Calculated properties

When B1 yttrium monosulfide is calculated with vdW-DF2, the volume of the conventional unit cell (8 atoms) is 182.3 Å³. We ran GGA-PBEsol on rhombohedral Ag₂TaNbO₆ (R3) and found that its volume of the conventional unit cell (hexagonal axes) is 359.0 Å³ and its number of atoms in the cell is 30. When Ta4Os2C (Fd-3m) is calculated with r²SCAN, the volume of the conventional unit cell (Z = 16) is 1702 Å³. We ran HSE12 on tetragonal ScZrIn (I4mm) and found that its volume of the conventional unit cell (Z = 2) is 137.8 Å³. We ran SevenNet-l3i5 (machine-learned potential) on ScHfPtPd (F-43m) and found that its volume of the conventional unit cell (Z = 4) is 291.2 Å³. When monoclinic Ba₄AsSe₂Br (P2/m) is calculated with GGA-PBEsol, the volume of the conventional unit cell is 286.2 Å³ and the number of formula units Z is 1. We ran r2SCAN+rVV10 on trigonal W₄S₇Se (P3m1) and found that its volume of the conventional unit cell (12 atoms) is 221.0 Å³ and its volume per atom is 18.42 Å³. When tetragonal Pb₂TiNbO₆ (P4/mmm) is calculated with GGA-PBEsol, the volume of the conventional unit cell is 126.4 Å³ and the number of formula units Z is 1.